First-principles data

Formula & Space group & Method & Average volume of cesium atoms by Bader partitioning [Å3] & Average volume of lithium atoms by Bader partitioning [Å3] & Average volume of protactinium atoms by Bader partitioning [Å3] & Average volume of sulfur atoms by Bader partitioning [Å3] \\
\hline
Cs$_2$Li$_2$PaS$_4$ & C2/m, #12 & r2SCAN+rVV10 & 36.4 & 3.5 & 20.4 & 34.1 \\